DFT results

Task: estimate the r²SCAN result for H8 Hf3 (R-3m, no. 166).
Answer: cell volume V (hexagonal axes, 33 atoms) 250.1 Å³ and volume per atom 7.580 Å³

Q: What does r2SCAN+rVV10 give for La3MgO (Pm-3m)?
A: The cell volume V is 132.6 Å³ and the number of formula units Z is 1.

Task: estimate the LDA result for Cu1 O2 Sn1 (P4mm, no. 99).
Answer: cell volume V (Z = 1) 59.29 Å³ and volume per atom 14.82 Å³

Q: What does HSE give for D019 Ti3In (P63/mmc, no. 194)?
A: The cell volume V is 142.7 Å³ and the number of formula units Z is 2.

Q: What does BEEF-vdW give for Ba1 Mn2 P2 (I4/mmm, no. 139)?
A: The cell volume V is 208.1 Å³ and the number of formula units Z is 2.

Task: estimate the GGA-PBEsol result for RbCsAu4As2 (F222).
Answer: cell volume V (32 atoms) 1063 Å³ and volume per atom 33.21 Å³

Q: What does BLYP give for CaMgOS (Cm) (remark: doubtful: the cells may differ in a second way, such as a distortion that only some of them made, so their differences needn't come from the stated change)?
A: The cell volume V is 640.1 Å³ and the number of formula units Z is 8.

Task: estimate the HSE result for Co2 Ge1 Mg4 O8 (I4/mmm, no. 139).
Answer: cell volume V (Z = 2) 297.9 Å³

Task: estimate the r²SCAN result for Cu3GaO6 (Pna21).
Answer: cell volume V 394.4 Å³ and number of formula units Z 4

Q: What does GGA-PBEsol give for Au1 Zn1 (Pmma, no. 51)?
A: The cell volume V (Z = 2) is 61.25 Å³.

Q: What does vdW-DF3-opt2 give for bcc Ta?
A: The cell volume V (2 atoms) is 35.65 Å³.

Task: estimate the SevenNet-0 (machine-learned potential) result for Ag1 H2 K1 O2 (Pma2, no. 28).
Answer: cell volume V 164.0 Å³ and number of atoms in the cell 12

Task: estimate the PET-OMat-S (machine-learned potential) result for Ba1 H3 In3 Sn3 Sr2 (R3, no. 146).
Answer: cell volume V (hexagonal axes, Z = 3) 930.3 Å³

Q: What does GGA-PBEsol give for Hf4CN3 (Pm-3m)?
A: The cell volume V is 92.87 Å³ and the number of atoms in the cell is 8.

Q: What does r2SCAN+U give for Ca3 O12 Ti4 U1 (Pm, no. 6)?
A: The cell volume V (20 atoms) is 229.0 Å³.

Task: estimate the r²SCAN result for N7 O2 Zr8 (R-3m, no. 166).
Answer: cell volume V (hexagonal axes) 630.9 Å³ and number of formula units Z 3

Task: estimate the HSE result for Li1 Na1 O2 (P-6m2, no. 187).
Answer: cell volume V 44.18 Å³ and number of formula units Z 1

Q: What does r²SCAN give for Pa1 Pd2 Sn1 (Fm-3m, no. 225)?
A: The cell volume V (Z = 4) is 319.7 Å³.

Task: estimate the SevenNet-0 (machine-learned potential) result for VPd5 (Cmmm).
Answer: cell volume V 180.3 Å³ and number of formula units Z 2

Q: What does PET-OMat-S (machine-learned potential) give for BaFeSnTe4 (I-4)?
A: The cell volume V is 525.0 Å³ and the number of formula units Z is 2.

Task: estimate the r2SCAN+rVV10 result for C3HI2NS (P21/c).
Answer: cell volume V (32 atoms) 679.7 Å³

Task: estimate the HSE result for B6 Mg4 O13 (I-43m, no. 217).
Answer: cell volume V (46 atoms) 417.2 Å³ and volume per atom 9.070 Å³

Q: What does r2SCAN+rVV10 give for Fr2 Rh3 Se4 (Fmmm, no. 69)?
A: The cell volume V is 1017 Å³ and the number of atoms in the cell is 36.

Q: What does GGA-PBEsol give for Hf2 Mo3 Si3 V1 (Amm2, no. 38)?
A: The cell volume V is 276.6 Å³, the number of formula units Z is 2 and the volume per atom is 15.37 Å³.